First-principles data

## tetragonal Sr2Rh4Sn3Sb (P-4m2), 121Sb Mössbauer effect
r2SCAN meta-GGA results
isomer shift against InSb (Sb): 1.47 mm/s
quadrupole coupling (Sb): 6.44 mm/s
field gradient Vzz (Sb): -14.7 ×10²¹ V/m²
field gradient's asymmetry (Sb): 0.00